Calculated properties

We ran optB88-vdW on GaInLu2Se6 in P-3m1 (remark: doubtful: the cell isn't fully relaxed) and found that its unit cell volume is 287.8 Å³ and its number of atoms in the cell is 10.
We ran DFT (PBEsol) on NbCo2Ga in Fm-3m and found that its cell volume V (16 atoms) is 203.1 Å³ and its volume per atom is 12.69 Å³.
When Ag3SbTe3 in R3c is calculated with DFT (PBEsol), the volume of the conventional unit cell (hexagonal axes) is 1145 Å³ and the number of atoms in the cell is 42.
We ran DFT (PBEsol) on GaAuU in P63/mmc and found that its unit cell volume is 111.9 Å³ and its number of atoms in the cell is 6.
When GeRu2O5 in Pmn21 is calculated with r2SCAN meta-GGA, the volume of the unit cell (80 atoms) is 819.2 Å³ and the volume per atom is 10.24 Å³.
We ran DFT-LDA on MoO3 in P63 and found that its cell volume (Z = 2) is 93.63 Å³ and its volume per atom is 11.70 Å³.
We ran DFT (PBEsol) on GaTi3N in P4/mbm and found that its cell volume (Z = 2) is 133.8 Å³.
When MgHfN2 in I41/amd is calculated with r2SCAN meta-GGA, the cell volume V (Z = 4) is 177.0 Å³.